Calculations on ZrTa5Si4 (space group P4/m) with PBEsol yield a unit cell volume of 158.5 Å³ and a number of formula units Z of 1.
With PET-OMat-S (machine-learned potential), we obtain for CsRb2Au3SbAs (space group R3m) a unit cell volume (hexagonal axes, 24 atoms) of 836.5 Å³.
Calculations on In6AlGaN8 (space group Cm) with SevenNet-l3i5 (machine-learned potential) yield a unit cell volume (32 atoms) of 471.4 Å³ and a volume per atom of 14.73 Å³.
Calculations on Cd3Zn2TeSe4 (space group C2) with r2SCAN yield a unit cell volume (20 atoms) of 546.6 Å³.
Calculations on ZrIr2Co (space group C2/m) with BEEF-vdW yield a unit cell volume of 120.1 Å³, a number of atoms in the cell of 8 and a volume per atom of 15.02 Å³.
Calculations on Li11(PO4)4 (space group P21/m) with r2SCAN yield a unit cell volume (Z = 2) of 630.5 Å³.
With PET-OMat-S (machine-learned potential), we obtain for Ge2SiN4 (space group R3m) a unit cell volume (hexagonal axes) of 403.3 Å³ and a number of formula units Z of 6.
With r²SCAN+rVV10, we obtain for AgCr3O8 (space group C2/m) a unit cell volume (Z = 2) of 309.6 Å³.